DFT results

When CoPd2Pt5 in I4/mmm is calculated with r²SCAN, the unit cell volume (16 atoms) is 236.6 Å³.
We ran GGA-PBEsol on rhombohedral bismuth in R$\bar{3}$m, rhombohedral and found that its unit cell volume (hexagonal axes) is 207.6 Å³, its number of atoms in the cell is 6 and its volume per atom is 34.60 Å³.
When RbPbNpCl$_6$ in P$\bar{3}$1c, trigonal is calculated with r2SCAN+U, the unit cell volume (18 atoms) is 658.8 Å³.
When RhCuAl$_6$ in Fm$\bar{3}$m, cubic is calculated with r²SCAN, the unit cell volume (32 atoms) is 463.3 Å³.
We ran r2SCAN+rVV10 on Ni$_7$In$_3$ in C2/m, monoclinic and found that its unit cell volume is 259.2 Å³, its number of atoms in the cell is 20 and its volume per atom is 12.96 Å³.
We ran r2SCAN+U on Cs4BiCu6SbF22 in Pm and found that its unit cell volume is 568.1 Å³ and its number of formula units Z is 1.
When Fe$_5$SiO$_8$ in P2$_1$/c, monoclinic is calculated with r2SCAN+U, the unit cell volume is 591.4 Å³ and the number of atoms in the cell is 56.
We ran vdW-DF2 on Cu$_2$HgSiTe$_2$S$_2$ in Fmm2, orthorhombic and found that its unit cell volume (32 atoms) is 860.5 Å³.
We ran r²SCAN on Ca$_3$Pd$_4$Sn$_2$ in C2/m, monoclinic and found that its unit cell volume is 407.9 Å³ and its number of atoms in the cell is 18.
We ran PET-OMat-S (machine-learned potential) on CsMo$_2$O$_6$ in Fd$\bar{3}$m, cubic and found that its unit cell volume (Z = 8) is 1129 Å³.
When YB in P2$_1$/m, monoclinic is calculated with HSE, the unit cell volume is 73.55 Å³, the number of formula units Z is 2 and the volume per atom is 18.39 Å³.
We ran r²SCAN on ZrRuGe in Pnma, orthorhombic and found that its unit cell volume (Z = 4) is 201.8 Å³.
We ran r²SCAN on HfTeSe in P3m1, trigonal and found that its unit cell volume is 88.74 Å³, its number of atoms in the cell is 3 and its volume per atom is 29.58 Å³.
We ran GGA-PBE on rhombohedral bismuth selenide in R$\bar{3}$m, rhombohedral and found that its unit cell volume (hexagonal axes, Z = 3) is 478.8 Å³.
We ran r2SCAN+rVV10 on BaTl4SnPo4 in R-3m and found that its unit cell volume (hexagonal axes, 30 atoms) is 1153 Å³ and its volume per atom is 38.42 Å³.
We ran GGA-PBEsol on CoMnF$_6$ in R$\bar{3}$, rhombohedral and found that its unit cell volume (hexagonal axes, 24 atoms) is 274.5 Å³.